DFT results

r2SCAN run on Y2Ge2O7 (space group C2/m) (remark: doubtful: two programs disagree under PBEsol) finished: lowest optical phonon at the zone centre (negative if imaginary) = 41.29 cm⁻¹
r²SCAN+rVV10, from the optical spectrum run on InSb2Te4 (space group R-3m), wavelength: 633, thickness: 10 finished: plasma energy of the free electrons = 2.90 eV